DFT results

PBEsol+D3 run on B1 AlN finished: volume of the conventional unit cell (8 atoms) = 65.97 Å³
r²SCAN run on Ag4Ca3I10 (P-1) finished: volume of the conventional unit cell (17 atoms) = 659.1 Å³
r²SCAN run on IrCuAl2 (Fm-3m) finished: volume of the conventional unit cell (Z = 4) = 213.0 Å³
HSE06+D3(BJ) run on Mo2O8Zr (C2/m) finished: volume of the conventional unit cell = 328.6 Å³, number of atoms in the cell = 22
PBEsol+D3(BJ) run on Cu2HgS4Sn (I-42m) finished: volume of the conventional unit cell = 325.2 Å³, number of atoms in the cell = 16
r²SCAN run on NiAs-type NiTe (P63/mmc) finished: volume of the conventional unit cell (4 atoms) = 73.96 Å³
r2SCAN+rVV10 run on ordered Sn0.375Ge0.625Se (P1) finished: volume of the conventional unit cell (16 atoms) = 401.6 Å³, volume per atom = 25.10 Å³
PBEsol run on Sc3Pd2Zn3Si (P-62m) finished: volume of the conventional unit cell = 149.2 Å³, number of atoms in the cell = 9
r²SCAN run on AlBNP (P3m1) finished: volume of the conventional unit cell (4 atoms) = 45.90 Å³
PBE+D3 run on ordered Cd0.5Hg0.5Se (P-4m2) finished: volume of the conventional unit cell = 116.9 Å³, number of atoms in the cell = 4
PBEsol run on Al2CaSi2 (P-3m1) finished: volume of the conventional unit cell = 102.8 Å³, number of formula units Z = 1
r²SCAN run on Ga9La3Mg2 (Immm) finished: volume of the conventional unit cell (Z = 2) = 588.6 Å³
r²SCAN run on YCd4BiO4 (P4/mmm) finished: volume of the conventional unit cell = 183.5 Å³, number of formula units Z = 1
PBEsol run on Ag2As2Ba (I4/mmm) finished: volume of the conventional unit cell = 225.4 Å³, number of formula units Z = 2
optB88-vdW run on Se4Sn2Te2Zr (P3m1) finished: volume of the conventional unit cell = 261.9 Å³, number of atoms in the cell = 9
CHGNet 0.3.0 (machine-learned potential) run on O5Ta2 (Cmmm) finished: volume of the conventional unit cell = 198.0 Å³, number of formula units Z = 2
r2SCAN+D3(BJ) run on tetradymite-type Hf2PTe2 finished: volume of the conventional unit cell (hexagonal axes) = 369.3 Å³, number of atoms in the cell = 15
PET-MAD-S 1.6 (machine-learned potential) run on Hf3RuSb2Zr3 (P-62m) finished: volume of the conventional unit cell (Z = 1) = 192.7 Å³, volume per atom = 21.41 Å³
MACE-MPA-0 (machine-learned potential) run on Mg5ZnO6 (C2/m) finished: volume of the conventional unit cell = 233.3 Å³, number of formula units Z = 2
r²SCAN run on CaNi2O4 (Cmcm) finished: volume of the conventional unit cell (Z = 4) = 274.7 Å³
AM05 run on MnP-type SV finished: volume of the conventional unit cell (Z = 4) = 103.4 Å³, volume per atom = 12.93 Å³
PBE run on F2Pb (P42/mnm) finished: volume of the conventional unit cell = 127.7 Å³, number of formula units Z = 2, volume per atom = 21.28 Å³
r2SCAN0 run on F4HgRb2 (I4/mmm) finished: volume of the conventional unit cell = 283.8 Å³, number of atoms in the cell = 14
PBEsol run on delafossite LaCuO2 (R-3m) finished: volume of the conventional unit cell (hexagonal axes, 12 atoms) = 212.3 Å³
PBEsol run on Mn7Zr6 (R-3m) finished: volume of the conventional unit cell (hexagonal axes) = 592.0 Å³, number of formula units Z = 3
r2SCAN+D4 run on GeH2O6Te (P1) finished: volume of the conventional unit cell (10 atoms) = 102.6 Å³, volume per atom = 10.26 Å³
r²SCAN run on Mg2ScNbO6 (R3) finished: volume of the conventional unit cell (hexagonal axes) = 329.1 Å³, number of formula units Z = 3, volume per atom = 10.97 Å³
r²SCAN run on PtRhV (Cmcm) finished: volume of the conventional unit cell (12 atoms) = 166.6 Å³, volume per atom = 13.88 Å³
MACE-MPA-0 (machine-learned potential) run on Hf2RuSn2Zr4 (Amm2) (remark: doubtful: it relaxed to a cell whose proportions differ from the given one's by over 8%) finished: volume of the conventional unit cell (Z = 2) = 385.7 Å³
PET-OMat-S (machine-learned potential) run on BC3Fe6Ho2 (P-6m2) finished: volume of the conventional unit cell = 124.5 Å³, number of formula units Z = 1
BEEF-vdW run on Cl3PSr3 (Pm-3m) finished: volume of the conventional unit cell = 225.5 Å³, number of formula units Z = 1, volume per atom = 32.22 Å³
PBE run on rock-salt ClLi (Fm-3m) finished: volume of the conventional unit cell (Z = 4) = 136.6 Å³